Computed values

AlB2-type hafnium diboride (HfB2) (P6/mmm)
functional: PBEsol
directionally averaged linear coefficient of thermal expansion (CTE) at room temperature: 4.682 ×10⁻⁶ K⁻¹
Grüneisen γ(300 K): 1.364
constant-pressure heat capacity at room temperature: 48.30 J/(mol K)
absolute entropy at 298.15 K: 41.34 J/(mol K)
expt.: linear thermal expansion coefficient 5.3 10⁻⁶/K (ceramic, mean up to the given temperature), heat capacity 11.89 cal/(mol K) (293 K), standard entropy 10.2 cal/(mol K) (298 K)

HfAl3B8 (hafnium aluminum boride) (P6/mmm)
functional: PET-OMAD-S (machine-learned potential)
directionally averaged linear coefficient of thermal expansion (CTE) at room temperature: 8.813 ×10⁻⁶ K⁻¹
Grüneisen γ(300 K): 1.651
constant-pressure heat capacity at room temperature: 196.1 J/(mol K)
absolute entropy at 298.15 K: 158.4 J/(mol K)

TiMo2B6 (titanium molybdenum boride) (R-3m)
functional: PET-OMAD-S (machine-learned potential)
directionally averaged linear coefficient of thermal expansion (CTE) at room temperature: 6.534 ×10⁻⁶ K⁻¹
Grüneisen γ(300 K): 1.493
constant-pressure heat capacity at room temperature: 149.04 J/(mol K)
absolute entropy at 298.15 K: 127.71 J/(mol K)

rock-salt scandium monoantimonide (ScSb)
functional: PET-OMAD-S (machine-learned potential)
directionally averaged linear coefficient of thermal expansion (CTE) at room temperature: 13.47 ×10⁻⁶ K⁻¹
Grüneisen γ(300 K): 1.702
constant-pressure heat capacity at room temperature: 48.46 J/(mol K)
absolute entropy at 298.15 K: 71.40 J/(mol K)

In3GaSb4 (indium gallium antimonide) (P-43m)
functional: PET-OMAD-S (machine-learned potential)
directionally averaged linear coefficient of thermal expansion (CTE) at room temperature: 6.458 ×10⁻⁶ K⁻¹
Grüneisen γ(300 K): 0.684
constant-pressure heat capacity at room temperature: 193.60 J/(mol K)
absolute entropy at 298.15 K: 344.80 J/(mol K)

ScAlN2 (scandium aluminum nitride) (P4/mmm)
functional: PBEsol
directionally averaged linear coefficient of thermal expansion (CTE) at room temperature: 11.23 ×10⁻⁶ K⁻¹
Grüneisen γ(300 K): 2.469
constant-pressure heat capacity at room temperature: 75.80 J/(mol K)
absolute entropy at 298.15 K: 61.84 J/(mol K)

La4As3P (Pm-3m)
functional: PBEsol
directionally averaged linear coefficient of thermal expansion (CTE) at room temperature: 9.615 ×10⁻⁶ K⁻¹
Grüneisen γ(300 K): 1.484
constant-pressure heat capacity at room temperature: 194.48 J/(mol K)
absolute entropy at 298.15 K: 299.52 J/(mol K)

L12 Pd3Au (Pm-3m)
functional: PBEsol
directionally averaged linear coefficient of thermal expansion (CTE) at room temperature: 10.68 ×10⁻⁶ K⁻¹
Grüneisen γ(300 K): 2.318
constant-pressure heat capacity at room temperature: 101.56 J/(mol K)
absolute entropy at 298.15 K: 151.28 J/(mol K)